manganese thiophosphate (R-3) / r2SCAN+rVV10 / splitting between the top valence band and the next same-spin band: 0.00 eV
RbKMnCl4 (P2_1/m) / r2SCAN+U+rVV10 / splitting between the top valence band and the next same-spin band: 0.31 eV
AlVO3 (P2_1/m) / r2SCAN+U / splitting between the top valence band and the next same-spin band: 0.17 eV
La3PuO7 (Cmcm) / r2SCAN / splitting between the top valence band and the next same-spin band: 0.07 eV
Cs2TaAt6 (I4/mmm) / r2SCAN+rVV10 / splitting between the top valence band and the next same-spin band: 0.95 eV
monocalcium ferrite (Pmmn) / r2SCAN+U / splitting between the top valence band and the next same-spin band: 0.15 eV
Ca2CuWO6 (P2_1/c) / r2SCAN / splitting between the top valence band and the next same-spin band: 0.00 eV
RbMnBrCl2 (R-3m) / r2SCAN+U+rVV10 / splitting between the top valence band and the next same-spin band: 0.00 eV